Calculated properties

With HSE06, we obtain for Mn₃Pd₄ (C2/m, No. 12) (remark: not the ground state) a conventional cell volume of 220.0 Å³, a number of atoms in the cell of 14 and a volume per atom of 15.72 Å³. With PET-OMAD-S (machine-learned potential), we obtain for ordered AsSbSe₀.₅Te₂.₅ (Cm, No. 8) a conventional cell volume (20 atoms) of 565.9 Å³. Calculations on Cr₄CoIr₃ (I4/mmm, No. 139) with r2SCAN yield a unit cell volume of 210.4 Å³ and a number of formula units Z of 2. Calculations on HfZr₂VO₈ (Amm2, No. 38) with MACE-MPA-0 (machine-learned potential) yield a unit cell volume of 271.2 Å³ and a number of atoms in the cell of 24.